Calculated properties

Q: What does r2SCAN+rVV10 with HSE06 band edges give for a film of Pm-3m TmIn3(100) on Fm-3m PbSe(100) (remark: this method failed a lab check: a barrier's change between two metals on one substrate; 4f levels left out)?
A: The Φ_Bp is 0.948 eV.